Q: What does SevenNet-0 (machine-learned potential) give for TiNbMo4 (F-43m)?
A: The cell volume is 415.7 Å³ and the number of formula units Z is 4.

Q: What does GFN1-xTB (tight binding) give for SnGeSi₁₀ (P1)?
A: The unit cell volume is 274.2 Å³ and the number of atoms in the cell is 12.